First-principles data

CsSbSe2 in P21/c, No. 14 by HSE06+D3 -> computed least direct gap 2.30 eV